DFT results

Compound  Space group  Theory  Result
Ba<sub>2</sub>VSe<sub>4</sub>  P2<sub>1</sub>/m, #11  r2SCAN+rVV10  barium 5p occupation number per atom 6.0; centroid of the occupied Ba 5p PDOS (E<sub>VBM</sub> = 0) -13.49 eV; vanadium 3d occupation number per atom 3.7; centroid of the occupied V 3d PDOS (E<sub>VBM</sub> = 0) -2.66 eV; selenium 4p occupation number per atom 5.0; centroid of the occupied Se 4p PDOS (E<sub>VBM</sub> = 0) -2.84 eV
C<sub>15</sub>H<sub>17</sub>Cl<sub>2</sub>NO<sub>2</sub>  P-1, #2  r2SCAN+rVV10  nitrogen 2p occupation number per atom 3.4; centroid of the occupied N 2p PDOS (E<sub>VBM</sub> = 0) -3.35 eV; chlorine 3p occupation number per atom 5.0; centroid of the occupied Cl 3p PDOS (E<sub>VBM</sub> = 0) -3.92 eV
Hf<sub>5</sub>Mn<sub>4</sub>Zn  P4/mmm, #123  r2SCAN  hafnium 5d occupation number per atom 3.3; occupied Hf 5d band center relative to the Fermi level -2.02 eV; manganese 3d occupation number per atom 5.8; occupied Mn 3d band center relative to the Fermi level -1.90 eV; zinc 3d occupation number per atom 9.9; occupied Zn 3d band center relative to the Fermi level -7.29 eV
Mn<sub>4</sub>O<sub>7</sub>F  P2<sub>1</sub>, #4  r2SCAN+U  manganese 3d occupation number per atom 4.8; occupied Mn 3d band center relative to the Fermi level -4.67 eV; oxygen 2p occupation number per atom 4.9; occupied O 2p band center relative to the Fermi level -3.80 eV; fluorine 2p occupation number per atom 5.6; occupied F 2p band center relative to the Fermi level -5.87 eV